With r2SCAN+rVV10, we obtain for Na2In2Te3Se (C2) an electron mass 7° off the [101̄] direction of 0.22 m0, a m_e* along b of 0.25 m0 and an effective electron mass at 27° to the ab-plane normal of 0.26 m0.

With r2SCAN, we obtain for Ag₆Si₂O₇ (No. 13) an elastic tensor component C11 of 134 GPa, an elastic tensor component C12 of 69.2 GPa, an elastic tensor component C13 of 84.2 GPa, an elastic tensor component C22 of 102 GPa, an elastic tensor component C23 of 61.1 GPa and an elastic tensor component C33 of 112 GPa.